Computed values

We ran r²SCAN on Bi$_3$O$_9$TaTi [P2$_1$, no. 4] and found that its unit cell volume (Z = 2) is 372.7 Å³. When Pb$_2$O$_3$ (dilead trioxide) [Cmcm, no. 63] is calculated with PET-MAD-S 1.6 (machine-learned potential), the conventional cell volume is 307.6 Å³ and the number of atoms in the cell is 20.